CoFeO2 in P4/mmm, no. 123
functional: PBEsol
remark: not the ground state
conventional cell volume (4 atoms): 37.43 Å³

Ir2GeSiP2 in Pm, no. 6
functional: HSE06
conventional cell volume: 91.92 Å³
number of formula units Z: 1
volume per atom: 15.32 Å³

Ni2La2GeAs in P-6m2, no. 187
functional: HSEsol
unit cell volume: 121.4 Å³
number of atoms in the cell: 6

Sn6Au8Rb3 in C2/m, no. 12
functional: r2SCAN
unit cell volume (34 atoms): 948.3 Å³

NiRu in R-3m, no. 166
functional: MACE-MPA-0 (machine-learned potential)
cell volume V (hexagonal axes, Z = 3): 75.55 Å³

SnHfO4 in C2/c, no. 15
functional: r2SCAN
volume of the conventional unit cell: 271.9 Å³
number of formula units Z: 4

ordered In0.5Sc0.5N in P3m1, no. 156
functional: PET-OMAD-S (machine-learned potential)
cell volume: 59.07 Å³
number of atoms in the cell: 4

HfSi5N8 in I-4, no. 82
functional: PBEsol
cell volume (Z = 2): 293.8 Å³
volume per atom: 10.49 Å³

Y2CuGa in P4/mmm
functional: MS2
unit cell volume (Z = 1): 86.39 Å³

RbIBr2 in P21/m
functional: r2SCAN+rVV10
cell volume V (48 atoms): 1811 Å³

Na2SO in P31m, no. 157
functional: PBE
unit cell volume: 215.9 Å³
number of formula units Z: 3
volume per atom: 18.00 Å³

CuYGe in P6_3/mmc, no. 194
functional: r2SCAN
volume of the unit cell (Z = 2): 114.6 Å³

Ba2LuAsO6 in Fm-3m
functional: r2SCAN
conventional cell volume: 538.0 Å³
number of atoms in the cell: 40

γ-Si3N4 in Fd-3m, no. 227
functional: PBEsol
unit cell volume: 464.7 Å³
number of atoms in the cell: 56
volume per atom: 8.298 Å³

rutile PbO2
functional: B3LYP
volume of the unit cell: 86.52 Å³
number of formula units Z: 2

Ga4Pd2Sc in R-3m, no. 166
functional: optPBE-vdW
unit cell volume (hexagonal axes, 21 atoms): 365.4 Å³
volume per atom: 17.40 Å³

ordered Mg0.4Cd0.2Zn0.4Te in I-4m2, no. 119
functional: AM05+U
unit-cell volume: 627.8 Å³
number of atoms in the cell: 20

Al2Ga3Zr3 in Pmmm, no. 47
functional: HSE06
unit cell volume (8 atoms): 145.2 Å³

Pd3Y4 in I-43d, no. 220
functional: PBEsol
cell volume V (28 atoms): 649.6 Å³

RbBaHgSb in F-43m
functional: MS2
cell volume V (16 atoms): 597.5 Å³
volume per atom: 37.34 Å³

CdCN2 in R-3m
functional: PET-OMat-S (machine-learned potential)
conventional cell volume (hexagonal axes): 164.7 Å³
number of atoms in the cell: 12
volume per atom: 13.72 Å³

SnGe4S2Te3 in Cm
functional: r2SCAN
unit cell volume: 526.2 Å³
number of atoms in the cell: 20

Zn3Cd2MgO6 in P3m1, no. 156
functional: PBE
cell volume V: 165.8 Å³
number of atoms in the cell: 12

SnTiZn2O6 in R3, no. 146
functional: MACE-MPA-0 (machine-learned potential)
volume of the conventional unit cell (hexagonal axes): 341.4 Å³
number of atoms in the cell: 30

TiFe3Al2 in P4/mmm
functional: PBEsol
unit cell volume (6 atoms): 70.96 Å³

RhLiRb2Cl6 in P-3m1, no. 164
functional: PET-MAD-S 1.6 (machine-learned potential)
unit cell volume: 253.0 Å³
number of formula units Z: 1

Sn2Hf3C2 in R-3m, no. 166
functional: r2SCAN
conventional cell volume (hexagonal axes, 21 atoms): 384.3 Å³
volume per atom: 18.30 Å³

NiMgO3 in R-3, no. 148
functional: r2SCAN+U
unit cell volume (hexagonal axes): 278.7 Å³
number of formula units Z: 6

IrKTe2 in C2/m, no. 12
functional: MACE-MPA-0 (machine-learned potential)
cell volume V: 228.9 Å³
number of atoms in the cell: 8
volume per atom: 28.62 Å³

Sc4Pd4Cu4Ga2AlIn in I-42m
functional: r2SCAN
conventional cell volume: 505.0 Å³
number of atoms in the cell: 32

Cd4TeSe3 in P-43m, no. 215
functional: PET-OMat-S (machine-learned potential)
cell volume V: 251.6 Å³
number of formula units Z: 1

Fe3NiO5F in P2_1, no. 4
functional: r2SCAN+U
cell volume (20 atoms): 205.0 Å³